At the MACE-MPA-0 (machine-learned potential) level, Au2NiPt in P2/m, #10 shows a unit-cell volume of 63.20 Å³ and a number of atoms in the cell of 4. At the PBEsol level, Ba4GeSi in R-3m, #166 shows a unit cell volume (hexagonal axes) of 722.2 Å³ and a number of formula units Z of 3. At the r²SCAN+rVV10 level, AuKTe in P63/mmc, #194 shows a unit cell volume of 182.2 Å³ and a number of atoms in the cell of 6. At the PBEsol level, B1 scandium monoarsenide shows a unit cell volume (8 atoms) of 158.6 Å³. According to r²SCAN+SOC, CuNb2 in P4/nmm, #129 has a volume of the unit cell of 96.40 Å³ and a number of atoms in the cell of 6. At the r²SCAN+U level, CaNiO2 in R-3m, #166 shows a unit-cell volume (hexagonal axes) of 133.6 Å³ and a number of formula units Z of 3. According to r²SCAN+rVV10, C13H10F2N2O3 in P-1 has a unit cell volume (Z = 2) of 582.6 Å³ and a volume per atom of 9.710 Å³. According to r²SCAN+D3(BJ)-ATM, BiInMg2 in P4/mmm, #123 has a volume of the unit cell (4 atoms) of 97.85 Å³. According to optB88-vdW, tetragonal perovskite strontium tin oxide has a volume of the conventional unit cell of 278.6 Å³, a number of atoms in the cell of 20 and a volume per atom of 13.93 Å³. According to PBE, InLi2Pt in F-43m, #216 has a unit cell volume (16 atoms) of 260.9 Å³. At the PBEsol level, Cu4La2P3 in I-4m2, #119 shows a cell volume of 308.9 Å³ and a number of atoms in the cell of 18. At the r²SCAN+rVV10 level, CsFeSnS4 in Cm shows a cell volume (14 atoms) of 418.7 Å³. According to r2SCAN, Mo2Al8Si in C2/m has a unit-cell volume (22 atoms) of 351.1 Å³. At the PBE+U level, EuRhAl4 in Pmma shows a cell volume (Z = 2) of 232.0 Å³. At the GFN1-xTB (tight binding) level, Al4AsNP2 in R3m, #160 shows a cell volume V (hexagonal axes, 24 atoms) of 463.8 Å³. According to N12-SX, BeMgSe4Zn2 in I-42m, #121 has a unit cell volume of 353.3 Å³, a number of formula units Z of 2 and a volume per atom of 22.08 Å³.